Simulation summary

Formula  Space group  Theory  Resistivity times mean free path along worst axis [×10⁻¹⁶ Ω m²]
CuMnTeSe  R3m, rhombohedral  r2SCAN+rVV10  45.2